DFT results

DFT (r2SCAN) predicts that devitrite (Na2Ca3Si6O16) has a mean electron effective mass of 0.54 m_e.

r2SCAN+rVV10 gives rhombohedral ScIn2Se4 [R-3m] a nearest neighbours (In–Se) of 2.63 Å and a nearest neighbours (Sc–Se) of 2.74 Å.

DFT (r2SCAN) predicts that VFeAl12 [Amm2] has a resistivity times mean free path along worst axis of 38.6 ×10⁻¹⁶ Ω m².

DFT (r2SCAN) predicts that the tetragonal V2MoPd(1 1 0) surface [P4/mmm] (4.3 Å thick film) has a mean distance to the nearest neighbour of 2.424 Å, a distance between the film's outermost nuclei of 2.107 Å and a shortest distance between two atoms of 2.379 Å.

r2SCAN with spin–orbit coupling predicts that electrons in Cu2MgSnTe4 [I-4] (remark: The undoped crystal's own electrons and holes change the coefficient by 10 μV/K or more up to 10¹⁹ per cm³ at 300 K, up to 10¹⁹ at 600 K and up to 10²⁰ at 900 K, and the second set's often at heavier doping and lower temperature too. Those values hang on the gap, and on giving electrons and holes the same relaxation time. r2SCAN usually makes a gap too narrow. HSE06 gives these bands a gap of 0.54 eV) has a highest power factor over relaxation time (300 K) of 4.6 ×10¹⁰ W/(m K² s), a highest power factor over relaxation time (600 K) of 15 ×10¹⁰ W/(m K² s) and a highest power factor over relaxation time (900 K) of 26 ×10¹⁰ W/(m K² s).

DFT (r2SCAN) predicts that Sr2ScNbO6 [P21/c] has a gap slope with pressure of 16.9 meV/GPa, a theoretical gap slope with log volume of -2.74 eV, a theoretical least direct gap slope with log volume of -2.81 eV and a hydrostatic bulk modulus of 162 GPa.

r2SCAN+rVV10 gives rhombohedral Cu2TcBr6 [R-3] a net magnetic moment of 0.00 μB/atom.

PBEsol+DMFT predicts that rhombohedral Ta2TiWC3 [R3m] has a largest lasting moment of a d shell in the paramagnet of 0.000 μB, a largest instantaneous moment of a d shell of 1.504 μB and a mass enhancement of the quasiparticles of 1.012.

r2SCAN+rVV10 gives rhombohedral CoPt3O8 [R-3m] (at a temperature of 300 K) a frequency below which heat is carried in 100 nm grains (50%) of 116 cm-1 and a frequency below which heat is carried in 100 nm grains (90%) of 229 cm-1.

DFT (r2SCAN) predicts that tetragonal NbAl3 [P4/mmm] has a density of 4.387 g/cm³, a mean distance to the nearest neighbour of 2.785 Å, a lattice constant a of 2.785 Å, a lattice constant c of 8.481 Å and a mean distance from the Nb site to its 12 nearest neighbours of 2.854 Å. Experimentally, NbAl3 (DO22, I4/mmm) has a density of 4.5 g/cm³ (approximate).

r2SCAN+rVV10 gives Pnma ZrGe(001) on Fm-3m Al(110) a work of separation of 1.88 J/m², a shortest distance across of 2.39 Å and a contact potential of -0.379 eV.

r2SCAN+rVV10 with HSE06 band edges predicts that N_S in monoclinic SnGeS3 [P21/c] (Wyck. 4e, frac. coords 0.05 0.68 0.92, defect's lowest-energy growth limit) (remark: further charges may be stable) has a formation energy with Fermi level in mid gap of 1.71 eV.